* C6H18Cl4P2Si [P21/c]: r²SCAN+rVV10 per-atom electron population of the occupied Cl(3p) states 5.5, normalized first moment of the occupied Cl 3p projected density of states about the VBM -1.35 eV
* Zr₅AlPb₂ [I4/mcm, no. 140]: DFT (r2SCAN) per-atom electron population of the occupied Zr(4d) states 3.1, centre of gravity of the occupied Zr 4d states with respect to the Fermi energy -1.38 eV, per-atom electron population of the occupied Al(3p) states 2.4, centre of gravity of the occupied Al 3p states with respect to the Fermi energy -2.14 eV, per-atom electron population of the occupied Pb(6s) states 1.4, centre of gravity of the occupied Pb 6s states with respect to the Fermi energy -9.20 eV
* C₁₄H₁₈N₄O₄ [P2₁/c, no. 14]: r²SCAN+rVV10 per-atom electron population of the occupied N(2p) states 3.8, normalized first moment of the occupied N 2p projected density of states about the VBM -5.23 eV
* bismuth (Bi) [Pmmn, no. 59]: r²SCAN+rVV10 per-atom electron population of the occupied Bi(6s) states 1.9, centre of gravity of the occupied Bi 6s states with respect to the Fermi energy -10.87 eV, per-atom electron population of the occupied Bi(6p) states 3.1, centre of gravity of the occupied Bi 6p states with respect to the Fermi energy -2.64 eV
* Ti₃V₃Sn₂ [Pmm2, no. 25]: DFT (r2SCAN) per-atom electron population of the occupied Sn(5p) states 3.3, centre of gravity of the occupied Sn 5p states with respect to the Fermi energy -3.27 eV
* Ba₅AuP₂O [Cmc2₁, no. 36]: r²SCAN+rVV10 per-atom electron population of the occupied O(2p) states 5.3, centre of gravity of the occupied O 2p states with respect to the Fermi energy -3.90 eV
* GdCo₉Si₂ [I4₁/amd, no. 141]: DFT (r2SCAN) per-atom electron population of the occupied Gd(5d) states 2.4, centre of gravity of the occupied Gd 5d states with respect to the Fermi energy -2.79 eV, per-atom electron population of the occupied Gd(4f) states 7.0, centre of gravity of the occupied Gd 4f states with respect to the Fermi energy -4.84 eV, per-atom electron population of the occupied Co(3d) states 7.8, centre of gravity of the occupied Co 3d states with respect to the Fermi energy -2.56 eV
* PaFeSi [Cmcm, no. 63]: DFT (r2SCAN) per-atom electron population of the occupied Si(3p) states 2.6, centre of gravity of the occupied Si 3p states with respect to the Fermi energy -3.10 eV
* Tl₂AgLuCl₆ [P-1, no. 2]: r²SCAN+rVV10 per-atom electron population of the occupied Lu(4f) states 14, normalized first moment of the occupied Lu 4f projected density of states about the VBM -3.61 eV, per-atom electron population of the occupied Cl(3p) states 5.5, normalized first moment of the occupied Cl 3p projected density of states about the VBM -2.46 eV
* La₆RhIn₃ [Pnnm, no. 58]: DFT (r2SCAN) per-atom electron population of the occupied La(5d) states 2.1, centre of gravity of the occupied La 5d states with respect to the Fermi energy -1.53 eV, per-atom electron population of the occupied La(4f) states 0.2, centre of gravity of the occupied La 4f states with respect to the Fermi energy -1.20 eV, per-atom electron population of the occupied Rh(4d) states 8.2, centre of gravity of the occupied Rh 4d states with respect to the Fermi energy -2.70 eV
* Ag₈Te₃Se [P1, no. 1]: DFT (r2SCAN) per-atom electron population of the occupied Ag(4d) states 9.9, normalized first moment of the occupied Ag 4d projected density of states about the VBM -4.32 eV, per-atom electron population of the occupied Te(5s) states 1.8, normalized first moment of the occupied Te 5s projected density of states about the VBM -11.45 eV, per-atom electron population of the occupied Te(5p) states 4.7, normalized first moment of the occupied Te 5p projected density of states about the VBM -2.82 eV
* Sr₂AgAu₃Zn₄ [P-4m2, no. 115]: DFT (r2SCAN) per-atom electron population of the occupied Ag(4d) states 9.9, centre of gravity of the occupied Ag 4d states with respect to the Fermi energy -5.16 eV, per-atom electron population of the occupied Au(5d) states 9.8, centre of gravity of the occupied Au 5d states with respect to the Fermi energy -4.86 eV, per-atom electron population of the occupied Zn(3d) states 10, centre of gravity of the occupied Zn 3d states with respect to the Fermi energy -7.54 eV
* Sr2Pt3GaGe4 [P-4m2]: DFT (r2SCAN) per-atom electron population of the occupied Pt(5d) states 9.1, centre of gravity of the occupied Pt 5d states with respect to the Fermi energy -3.69 eV, per-atom electron population of the occupied Ga(4s) states 1.2, centre of gravity of the occupied Ga 4s states with respect to the Fermi energy -6.64 eV, per-atom electron population of the occupied Ga(4p) states 2.2, centre of gravity of the occupied Ga 4p states with respect to the Fermi energy -4.24 eV
* AcOs₂Si₂ [I4/mmm, no. 139]: DFT (r2SCAN) per-atom electron population of the occupied Si(3p) states 2.7, centre of gravity of the occupied Si 3p states with respect to the Fermi energy -3.74 eV
* Pb₄ZrSb₃O₁₃ [R3m, no. 160]: DFT (r2SCAN) per-atom electron population of the occupied Pb(6s) states 1.8, centre of gravity of the occupied Pb 6s states with respect to the Fermi energy -8.47 eV, per-atom electron population of the occupied Pb(6p) states 1.0, centre of gravity of the occupied Pb 6p states with respect to the Fermi energy -5.71 eV, per-atom electron population of the occupied Zr(4d) states 1.7, centre of gravity of the occupied Zr 4d states with respect to the Fermi energy -6.44 eV
* Ti₂FeCoIr₂In₂ [P-4m2, no. 115]: DFT (r2SCAN) per-atom electron population of the occupied Ti(3d) states 2.8, centre of gravity of the occupied Ti 3d states with respect to the Fermi energy -2.19 eV, per-atom electron population of the occupied Fe(3d) states 6.8, centre of gravity of the occupied Fe 3d states with respect to the Fermi energy -2.21 eV, per-atom electron population of the occupied Co(3d) states 7.8, centre of gravity of the occupied Co 3d states with respect to the Fermi energy -2.12 eV
* YRhIn [P-62m, no. 189]: DFT (r2SCAN) per-atom electron population of the occupied In(5p) states 2.1, centre of gravity of the occupied In 5p states with respect to the Fermi energy -2.59 eV
* YbNi4Tl [F-43m]: DFT (r2SCAN) per-atom electron population of the occupied Tl(6s) states 1.2, centre of gravity of the occupied Tl 6s states with respect to the Fermi energy -7.55 eV, per-atom electron population of the occupied Tl(6p) states 2.2, centre of gravity of the occupied Tl 6p states with respect to the Fermi energy -3.54 eV
* NiPd₂Ga₈ [C2/m, no. 12]: DFT (r2SCAN) per-atom electron population of the occupied Ga(4p) states 2.0, centre of gravity of the occupied Ga 4p states with respect to the Fermi energy -4.19 eV
* Rh₅Zn₆Ga [Immm, no. 71]: DFT (r2SCAN) per-atom electron population of the occupied Ga(4p) states 2.8, centre of gravity of the occupied Ga 4p states with respect to the Fermi energy -4.27 eV
* CeSe₂Br₂ [P-1, no. 2]: r²SCAN+rVV10 per-atom electron population of the occupied Ce(5d) states 2.1, per-atom electron population of the occupied Ce(4f) states 1.0, normalized first moment of the occupied Ce 4f projected density of states about the VBM -0.92 eV, per-atom electron population of the occupied Se(4p) states 4.1, normalized first moment of the occupied Se 4p projected density of states about the VBM -2.31 eV, per-atom electron population of the occupied Br(4p) states 5.3
* Sc₃NiPd₂Al₃ [P-62m, no. 189]: DFT (r2SCAN) per-atom electron population of the occupied Sc(3d) states 1.8, centre of gravity of the occupied Sc 3d states with respect to the Fermi energy -2.13 eV, per-atom electron population of the occupied Ni(3d) states 8.9, centre of gravity of the occupied Ni 3d states with respect to the Fermi energy -2.17 eV, per-atom electron population of the occupied Pd(4d) states 9.3, centre of gravity of the occupied Pd 4d states with respect to the Fermi energy -3.84 eV
* SrNi₄In₆ [I-42m, no. 121]: DFT (r2SCAN) per-atom electron population of the occupied Ni(3d) states 8.9, centre of gravity of the occupied Ni 3d states with respect to the Fermi energy -1.65 eV, per-atom electron population of the occupied In(5s) states 1.3, centre of gravity of the occupied In 5s states with respect to the Fermi energy -5.34 eV, per-atom electron population of the occupied In(5p) states 2.2, centre of gravity of the occupied In 5p states with respect to the Fermi energy -2.84 eV
* HgInGaCl4 [C2/m]: r²SCAN+rVV10 per-atom electron population of the occupied Hg(5d) states 10, normalized first moment of the occupied Hg 5d projected density of states about the VBM -5.03 eV, per-atom electron population of the occupied In(5s) states 1.9, normalized first moment of the occupied In 5s projected density of states about the VBM -2.37 eV, per-atom electron population of the occupied In(5p) states 0.9, per-atom electron population of the occupied Ga(4s) states 0.9